CoFe₂MnSc₂ in C2/m | r2SCAN meta-GGA | unit cell volume 178.8 Å³ | number of formula units Z 2
In₅PAs₄ in R3m | GFN1-xTB (tight binding) | unit cell volume (hexagonal axes) 833.1 Å³ | number of formula units Z 3 | volume per atom 27.77 Å³
Th3Am2O9 in I-4m2 | r2SCAN meta-GGA | unit cell volume (Z = 2) 430.9 Å³
Pb₃ZnTe₄ in R3m | DFT (PBEsol) | unit cell volume (hexagonal axes) 942.1 Å³ | number of formula units Z 3
MgZnI3Br in P1 | r2SCAN+D3(BJ) | unit cell volume (6 atoms) 230.3 Å³
Ga₅CuO₈ in F4̄3m | r2SCAN meta-GGA | unit cell volume 577.7 Å³ | number of formula units Z 4
TaAg₂KSe₄ in Ama2 | r2SCAN+rVV10 | unit cell volume (32 atoms) 932.5 Å³
Cu₃(PO₄)₂·H₂O in C2/c | r2SCAN meta-GGA | unit cell volume 1299 Å³ | number of formula units Z 8